Calculated properties

At the r²SCAN+rVV10 level, La5Au2O2 (space group Fmmm, no. 69) shows a relative change in magnetic moment per unit volumetric strain, (dM/M)/(dV/V) of -0.65 and a bulk modulus of elasticity of 72.2 GPa. According to DFT-r2SCAN, ScZr2Se (space group Cmcm, no. 63) has a density of states at the Fermi level of 0.56 per eV per atom. At the r²SCAN+rVV10 level, Pm-3m YZn(110) on R-3m KLaTe2(10-14) (remark: this method failed a lab check: work of separation) shows an ideal work of separation (W_sep) of 1.11 J m-2. According to r²SCAN+U, delafossite CuCrO2 has a Cu RMS displacement per axis at 0 K of 0.048 Å, a Cr RMS displacement per axis at 0 K of 0.036 Å and an O RMS displacement per axis at 0 K of 0.049 Å. At the r²SCAN+U level, KPu2F6 (space group I4/mmm, no. 139) shows a density of states at the Fermi level of 0.69 per eV per atom. According to PET-MAD-S 1.6 (machine-learned potential), ordered PbGe0.5Si4.5 (space group P3m1, no. 156) has a frequency of the lowest Γ-point optical mode (negative values denote imaginary frequencies) of 27.77 cm^-1. At the DFT-r2SCAN level, PbCrTeO6 (space group C2, no. 5) shows a shortest Cr–O bond length of 1.84 Å, a shortest Te–O bond length of 1.92 Å and a shortest Pb–O bond length of 2.50 Å. According to DFT-r2SCAN, SrPdF5 (space group C2/c, no. 15) has an atomic volume of 17 A^3/atom. According to r²SCAN+rVV10 with HSE06 band edges, CdSe(100) [F-43m] on LaCuOS(001) [P4/nmm] has a barrier height for holes going from CdSe to LaCuOS of -0.69 eV and a barrier height for electrons going from LaCuOS to CdSe of -2.15 eV. According to DFT-PBEsol, Nb6PtAg (space group Pm-3, no. 200) has a bulk elastic modulus of 203 GPa. At the DFT-r2SCAN level, YMgZn3 (space group Cmcm, no. 63) shows a C44 of 40.5 GPa and a C55 of 36.8 GPa. At the PET-OMat-S (machine-learned potential) level, NaBeP (space group P4/nmm) shows an elastic constant C44 of 33.38 GPa, a ν (Hill average) of 0.204, a longitudinal wave speed cL in a polycrystal of 6.641 km/s, a speed of sound (shear waves, polycrystal) of 4.051 km/s and a Debye temperature from elastic wave velocities of 529.7 K.